Simulation summary

* BFe₄Gd(112̄1) surface [P6/mmm]: r2SCAN surface energy 2.27 J/m²
* MoW₇ [Im3̄m]: r2SCAN (remark: metallic, and in good metals electrons carry most of the heat) electronic thermal conductivity by Wiedemann Franz at 300 K 140 W/(m K), bulk over shear modulus 2.04, longitudinal sound speed 5.36 km/s, transverse sound speed 2.92 km/s, mean sound speed 3.26 km/s, Debye temperature 386 K, minimum lattice thermal conductivity 0.99 W/(m K)
* AlO₆SrTiY [P2₁]: HSE06 calculated band gap 3.60 eV
* YCrO4 [I41/a]: r²SCAN+U and HSE06 electronic permittivity 4.63, ionic permittivity 11.3, refractive index 2.15, birefringence 0.068, reflectance below the gap 0.133, electronic polarisability 9.20 Å³ per formula unit
* α-quartz O₂Si [P3₂21], complex of a carbon substitutional on oxygen and the sodium interstitial (C(O)–Naᵢ): HSE06 (remark: C_O–Na_i(+1) is lower with its parts further apart) transition level above valence band (+1/0) 3.50 eV, transition level below conduction band (+1/0) 4.28 eV
* Au₃ZnZr [C2/m]: r2SCAN nearest neighbours (Au–Zn) 2.71 Å, nearest neighbours (Zr–Au) 2.85 Å
* Ba₆Br₂S₃Se [C2/m]: r²SCAN+rVV10 absorption of a small sphere in water (400 to 700 nm) 1.9 μm²/μm³, absorption of a small sphere in water (700 to 1350 nm) 34 μm²/μm³
* Al₉Ni₂Sr [P6/mmm]: r2SCAN highest phonon frequency 468 cm-1, mean phonon frequency 229 cm-1, Debye temperature of the mean phonon frequency 439 K, widest phonon gap 124 cm-1, zero point energy 42.6 meV/atom, isochoric specific heat at 298 K 0.597 J/(g K)